AcRhH6 in R-3m by DFT-PBEsol -> effective mass of electrons 0.48 m_0
C17H14CuN5S in P-1 by r2SCAN + spin-orbit coupling -> valence-band spin-splitting energy 0.00 meV, valence-band spin-splitting coefficient α 0.00 eV Å, SOC-induced conduction-band spin splitting 0.00 meV, spin-splitting strength α in the conduction band 0.00 eV Å
SrAg2Te2 in C2/c by r2SCAN+rVV10 shifted to the HSE06 gap -> index of refraction at 589 nm along a principal axis tilted 36° from a 2.84, n_b(589 nm) 3.23, refractive index at 37° from [001] at a wavelength of 589 nm 3.42
CuSi2P3 in Imm2, (010) surface, ending in SiP over CuP by DFT-r2SCAN -> electron work function 5.1 eV
K3Ag3As2 in R-3m by LDA (VWN) -> computed min. direct gap 1.051 eV
MgGa2S4 (magnesium thiogallate) in I-4 by DFT-r2SCAN -> piezoelectric stress coefficient e_33 maximized over crystal orientation 0.22 C/m², maximum longitudinal piezoelectric coefficient d_33* 3.5 pC/N, highest piezoelectric d constant for shear deformation 9.8 pC/N, unsigned hydrostatic piezo coefficient d_h 0.0 pC/N, maximum longitudinal g coefficient 50.0 mV m/N, largest electromechanical coupling k_t² 0.8 %
Li2OsBr6 in P-31m by r2SCAN+rVV10 -> average volume per atom 25 Å^3/atom
Tl2FeF5 in P4/mmm by r2SCAN+U -> net magnetization 0.0 μB/atom
K2AgSb in Cmcm, interstitial H by r2SCAN+rVV10 with HSE06 band edges (remark: further charges may be stable) -> ε(+1/−1) − E_v 0.98 eV, E_c − ε(+1/−1) 0.72 eV
V4O7F5 in C2 by r2SCAN+U -> partial DOS of V 3d states at E_F per eV and V atom 0.68, partial DOS of O 2p states at E_F per eV and O atom 0.062, partial DOS of F 2p states at E_F per eV and F atom 0.043
Cs2AgBiBr6 (cesium silver bismuth bromide) in Fm-3m, using the r2SCAN-rVV10 relaxed structure by B3LYP -> computed bandgap energy 2.4 eV [measured: band gap = 2.19 eV (elpasolite (double perovskite), powder, indirect)]
NiSnO3 (nickel stannate) in R3c by r2SCAN+U (remark: without LO-TO splitting) -> maximum zone-center phonon frequency (no LO-TO splitting) 691 cm⁻¹
ScMo in P4/nmm by DFT-r2SCAN -> ⟨V_Bader⟩(Sc) 14.5 Å3, ⟨V_Bader⟩(Mo) 24.6 Å3
Ti2In2N in R-3m by DFT-r2SCAN -> net magnetization 0.0 μB/atom
I4/mmm Ca2ZnN2(001) covered by P6_3/mmc Mg3BN3(10-12) by r2SCAN+rVV10 with HSE06 band edges -> ΔE_v (film relative to the substrate) -0.706 eV, ΔE_c (film relative to the substrate) 0.274 eV
TiCuSiP in P4/nmm by DFT-r2SCAN -> P 3p orbital occupancy per atom 4.0, occupied P 3p band centre relative to E_F -4.58 eV
BaHfS3 (barium hafnium sulfide) in R-3c by MACE-MPA-0 (machine-learned potential) -> softest optical mode frequency at q = 0 (negative if unstable) 18.38 cm⁻¹
TaMo7 in Immm by DFT-r2SCAN -> G-modulus 121 GPa, elastic modulus (E) 314 GPa
Ba2WS5 in I4mm by r2SCAN + spin-orbit coupling (remark: The undoped crystal's own electrons and holes change the coefficient by 10 μV/K or more up to 10¹⁸ per cm³ at 600 K and up to 10¹⁹ at 900 K, and the second set's often at heavier doping and lower temperature too. Those values hang on the gap, and on giving electrons and holes the same relaxation time. r2SCAN usually makes a gap too narrow. HSE06 gives these bands a gap of 1.20 eV) -> σ/τ at zero doping and T = 600 K 0.0071 ×10¹⁸ per Ω m s, σ/τ at zero doping and T = 900 K 0.11 ×10¹⁸ per Ω m s
Nb0.75Ta2.25B4 in Immm, randomly mixed alloy by DFT-r2SCAN -> enthalpy of mixing -1.8 meV per atom, mixing enthalpy interaction parameter -0.022 eV per shared site, density ρ 11.93 g/cc, volume expansion relative to Vegard's rule 0.0 %
P3_121 GeO2(10-10) on Cm ScAl3N4(010) [wurtzite (11-20)] by r2SCAN+rVV10 -> d_min (film–substrate) 1.81 Å, interface dipole barrier 2.16 eV
SrPtSn in Pnma by DFT-r2SCAN -> bandwidth of hyperbolic dispersion 0.00 eV, average interband ε₂ between 800 and 2500 nm 35
Ca2LaYS4 in P2/m by DFT-r2SCAN -> CIELAB lightness L* 40, colour parameter a* 10, CIELAB b* (+ yellow, − blue) 12, chroma (C*_ab) 16
AuGeAs2 in I-42d by DFT-r2SCAN -> volume-normalised absorption cross-section of a small spherical particle in water over 400–700 nm 16 μm²/μm³, volume-normalised absorption cross-section of a small spherical particle in water over 700–1350 nm 8.0 μm²/μm³
C24H16Cd2N18 in P-1 by r2SCAN+rVV10 shifted to the HSE06 gap -> computed optical absorption onset relative to E_g 0.14 eV, direct-transition absorption coefficient α(589 nm) 0.00 per μm, theoretical maximum power conversion efficiency of a 0.5 μm thick solar cell from direct absorption 6.6 %
Ni7Zn4Te2 in P4mm by DFT-r2SCAN -> heat of formation -0.2 eV per atom
orthorhombic nickel germanide in Pnma by DFT-r2SCAN -> plasma frequency 5.1 eV, square root of the mean-square Fermi velocity 0.69 ×10⁶ m/s, N_↑(E_F) + N_↓(E_F) 0.28 per eV per atom, λ 0.22, electron–phonon transport coupling constant λ_tr 0.26, energy below which phonons contribute 50% of the transport coupling constant λ_tr 18 meV
MgCd3Hg2Se6 in P3m1 by PET-OMAD-S (machine-learned potential) -> average volume per atom 28 Å^3/atom
La2Rh4Sn3 in Cmce by DFT-r2SCAN -> ρ × λ (worst axis) 31.9 ×10⁻¹⁶ Ω m²
CeCoGeH in P4/nmm by DFT-r2SCAN -> heat of formation -0.6 eV per atom
SnAs2Te4 in Cmcm by DFT-HSE06 -> computed direct band gap 0.40 eV, computed E_g^SOC 0.00 eV
F-43m ZnS(100) on I-42d ZnSiAs2(100), fit 3 by DFT-HSE06 (remark: not checked against measurements) -> ΔE_v (film relative to the substrate) -1.10 eV, ΔE_c (film relative to the substrate) 0.62 eV